monoclinic Au<sub>2</sub>FePd<sub>8</sub> in C2/m / r²SCAN / field gradient Vzz (Fe) 0.98 ×10²¹ V/m² / field gradient's asymmetry (Fe) 0.85
VTaRh6 in P4/mmm / PBEsol (remark: without LO-TO splitting) / highest zone-center phonon 262 cm-1
beta-tellurium trioxide, Te-site Al (AlTe), site fraction 1/8 / r²SCAN / net spin moment of the cell 3 μB / largest spin moment on one atom 0.418 μB
tetragonal copper aluminate (CuAl<sub>2</sub>O<sub>4</sub>) in P4<sub>2</sub>/mcm / r2SCAN+U+rVV10 / lead of the best altermagnetic order over the best other -0.4 meV per magnetic atom
Hf2Co in I4/mcm, (211) surface / r²SCAN / surface energy 2.1 J/m2
rhombohedral Au<sub>9</sub>Bi<sub>2</sub>Ca in R-3m / r²SCAN / colour CIELAB (L*) 79 / colour CIELAB (a*) -2 / colour CIELAB (b*) 3 / colour CIELAB (C*) 4
monoclinic ordered Ga<sub>0.75</sub>Al<sub>0.25</sub>P<sub>0.25</sub>Sb<sub>0.75</sub> in Cm / sX-LDA / computed band gap 0.5 eV
Pd9Au2Sn in P4/mmm / r²SCAN / plasma frequency 3.89 eV / rms Fermi velocity 3.32 ×10⁵ m/s / resistivity times mean free path 13.4 ×10⁻¹⁶ Ω m² / lowest plasma frequency 3.44 eV / highest plasma frequency 4.09 eV / resistivity times mean free path along best axis 12.9 ×10⁻¹⁶ Ω m²
tetragonal AlRu<sub>2</sub>Sc<sub>3</sub> in P4/mmm, in the MgSc<sub>3</sub>Ru<sub>2</sub> lattice / PBEsol / resistivity at 300 K 11 μΩ cm
hexagonal ordered BCl<sub>1.5</sub>I<sub>1.5</sub> in P-6, at 1 GPa / HSE06+D3 / change in volume -16.64 %
monoclinic Ba<sub>3</sub>Bi<sub>4</sub>O in P2<sub>1</sub>/c / r2SCAN+rVV10 / electrons per atom (filled shells, O 2p) 5.2 / band centre from the valence band top (filled shells, O 2p) -2.89 eV
monoclinic BaFSbTe<sub>2</sub> in P2<sub>1</sub>/c / r2SCAN+D3(BJ)-ATM / hole mass (harmonic mean over directions) 0.505 m_e
tetragonal AsPd<sub>5</sub>Y in P4/mmm / r²SCAN / electron phonon coupling lambda 0.21 / three lowest branches share of lambda 35 % / superconducting temperature 0.00 K / superconducting temperature anisotropic 0.00 K / Sommerfeld coefficient with phonon enhancement 5.8 mJ/(K² mol of formula units) / states of both spins at Fermi level 0.29 per eV per atom
trigonal Cl<sub>6</sub>KSrV in P-31c / r2SCAN+U+rVV10 / electron density of states mass 4.3 m_e / effective density of conduction states at 300 K 2.2e+20 per cm³ / distance to the next conduction band of its spin 0.00 eV / distance to the conduction bottom of the other spin 1.22 eV / hole mass 20 m_e / hole density of states mass 11 m_e
hexagonal ordered BaAgSb<sub>0.5</sub>P<sub>0.5</sub> in P-6m2 / r2SCAN+SOC (remark: The undoped crystal's own electrons and holes change the coefficient by 10 μV/K or more up to 10¹⁸ per cm³ at 300 K, up to 10¹⁹ at 600 K and up to 10²⁰ at 900 K, and the second set's often at heavier doping and lower temperature too. Those values hang on the gap, and on giving electrons and holes the same relaxation time. r2SCAN usually makes a gap too narrow. HSE06 gives these bands a gap of 0.38 eV) / undoped Seebeck coefficient (a, 300 K) 56 μV/K / undoped Seebeck coefficient (a, 600 K) 13 μV/K / undoped Seebeck coefficient (a, 900 K) 14 μV/K / undoped Seebeck coefficient (c, 300 K) -106 μV/K / undoped Seebeck coefficient (c, 600 K) -94 μV/K / undoped Seebeck coefficient (c, 900 K) -108 μV/K
Mn2B2Si in Cmmm / PET-OMat-S (machine-learned potential) / lowest optical phonon at the zone centre (negative if imaginary) 203.1 cm⁻¹
cubic PRhSe in P2<sub>1</sub>3, at T = 300 K / r²SCAN / lattice thermal conductivity 34 W/(m K) / isotopically pure lattice thermal conductivity 36 W/(m K) / lattice thermal conductivity in 100 nm grains 15 W/(m K) / lattice thermal diffusivity 16 mm²/s / isochoric heat capacity 2.20 MJ/(m³ K) / heat capacity weighted anharmonic linewidth percent of frequency 0.25
FeCo<sub>2</sub>Al on Ge (100) / r2SCAN with HSE06 band edges (remark: this method failed its lab check) / electron barrier 0.64 eV / hole barrier 0.01 eV
SbOF3 in Immm / r2SCAN+rVV10 / volume 12 Å³/atom
tetragonal NbRu<sub>4</sub>Zr<sub>5</sub> in P4/mmm / r²SCAN / wavelength (dip in reflectance) 400 nm / reflectance (dip in reflectance) 50 %
monoclinic BaO<sub>5</sub>Zn<sub>4</sub> in C2 / r²SCAN / volume 14 Å³/atom
Zr6ZnBi2 in P-62m / PBEsol / elastic constant C33 153.9 GPa / elastic constant C44 69.03 GPa / Poisson's ratio (Hill average) 0.277 / longitudinal speed of sound in a polycrystal 4.682 km/s / transverse speed of sound in a polycrystal 2.600 km/s / elastic Debye temperature 307.5 K
trigonal Ge<sub>2</sub>In<sub>2</sub>TiV<sub>3</sub> in P3m1 / AM05 / density of states within about 0.2 eV of the Fermi level 0.887 states/eV per atom
monoclinic Ca<sub>2</sub>MgN<sub>2</sub> in P2<sub>1</sub>/c / r²SCAN / field gradient Vzz (Mg) -1.58 ×10²¹ V/m² / field gradient's asymmetry (Mg) 0.08 / quadrupole coupling size (Mg) 7.62 MHz / highest NQR line (Mg) 2.28 MHz